TbMnCoSi2 [No. 119] was studied in PET-OMat-S (machine-learned potential), where its volume of the unit cell (10 atoms) equals 153.2 Å³. Within r²SCAN+U, Mg4Mo2O9 [No. 15] is found to have a volume of the unit cell (Z = 4) of 638.4 Å³. Mg2ScCr3S8 [R-3m] was studied in r²SCAN, where its volume of the unit cell (hexagonal axes, 42 atoms) equals 819.8 Å³. Within PBEsol, CsK3Te2Cl8I4 [No. 115] is found to have a volume of the unit cell (18 atoms) of 613.2 Å³ and a volume per atom of 34.06 Å³. Within r²SCAN, AlGa2Si3P3 [No. 8] is found to have a volume of the unit cell (36 atoms) of 731.6 Å³. Within r²SCAN, CaNi2Ga [No. 194] is found to have a volume of the unit cell of 142.2 Å³, a number of atoms in the cell of 8 and a volume per atom of 17.77 Å³. Within PBEsol, SrCaHfSnO6 [No. 82] is found to have a volume of the unit cell of 259.6 Å³ and a number of formula units Z of 2. C2H6Cl2SSe [No. 4] was studied in rVV10, where its volume of the unit cell (24 atoms) equals 336.1 Å³. Hf4RuRh [No. 123] was studied in WC, where its volume of the unit cell (Z = 1) equals 108.6 Å³ and its volume per atom equals 18.11 Å³. Within HSE06, Hg2CdSe3 [No. 9] is found to have a volume of the unit cell of 703.4 Å³ and a number of formula units Z of 4. Ni8AgAu [No. 10] was studied in r²SCAN, where its volume of the unit cell (Z = 1) equals 121.2 Å³. Within PBEsol, Cd3Hg2Zn3S8 [P3m1] is found to have a volume of the unit cell (16 atoms) of 363.5 Å³ and a volume per atom of 22.72 Å³. Within SevenNet-0 (machine-learned potential), Zr6TiTe2 [P-62m] is found to have a volume of the unit cell of 201.6 Å³ and a number of atoms in the cell of 9. AlCu [No. 166] was studied in EAM (force field), where its volume of the unit cell (hexagonal axes, 6 atoms) equals 77.90 Å³. VW7S16 [No. 187] was studied in HSE06+D3, where its volume of the unit cell (Z = 1) equals 397.7 Å³. Within PET-OMat-S (machine-learned potential), C15 YNi2 is found to have a volume of the unit cell (Z = 8) of 367.6 Å³. Within r²SCAN, Mg7Sn3O2 [No. 65] is found to have a volume of the unit cell (Z = 2) of 427.0 Å³ and a volume per atom of 17.79 Å³. SrCaSn2O6 [No. 225] was studied in PBE, where its volume of the unit cell equals 547.2 Å³, its number of atoms in the cell equals 40 and its volume per atom equals 13.68 Å³. PHF2 [No. 19] was studied in PET-OMat-S+D3(BJ) (machine-learned potential), where its volume of the unit cell equals 206.0 Å³, its number of atoms in the cell equals 16 and its volume per atom equals 12.88 Å³. Sn3GeSi2 [No. 8] was studied in PBEsol, where its volume of the unit cell equals 326.9 Å³ and its number of atoms in the cell equals 12. Within PET-OMAD-S (machine-learned potential), Sc3PbS4 [Pm-3m] is found to have a volume of the unit cell of 154.9 Å³ and a number of formula units Z of 1. Gd2YO3ClF2 [P-3m1] was studied in r²SCAN+rVV10, where its volume of the unit cell (18 atoms) equals 280.3 Å³ and its volume per atom equals 15.57 Å³. Within r²SCAN, Cs2BrClF2 [No. 107] is found to have a volume of the unit cell (12 atoms) of 360.1 Å³. Within PBEsol, Sn5S2SeTe2 [R-3m] is found to have a volume of the unit cell (hexagonal axes) of 809.0 Å³ and a number of formula units Z of 3. Sr2ZrSe4 [No. 14] was studied in r²SCAN+rVV10, where its volume of the unit cell (56 atoms) equals 1535 Å³. Within PBE, Hg4ZnSe5 [No. 160] is found to have a volume of the unit cell (hexagonal axes) of 886.3 Å³, a number of formula units Z of 3 and a volume per atom of 29.54 Å³. Within r²SCAN, Sr3GaN3 [No. 176] is found to have a volume of the unit cell (14 atoms) of 268.4 Å³. Within r²SCAN, Ba2CaPd [No. 52] is found to have a volume of the unit cell (16 atoms) of 731.5 Å³. BaPb2P2 [No. 164] was studied in r²SCAN+rVV10, where its volume of the unit cell (5 atoms) equals 153.6 Å³. Within LDA, Hf2Zn [No. 139] is found to have a volume of the unit cell of 110.5 Å³ and a number of formula units Z of 2. Within rVV10, SrSnO2 [No. 36] is found to have a volume of the unit cell of 280.8 Å³ and a number of formula units Z of 4. Ti4Rh5Al [No. 123] was studied in MACE-MPA-0 (machine-learned potential), where its volume of the unit cell equals 146.6 Å³ and its number of atoms in the cell equals 10.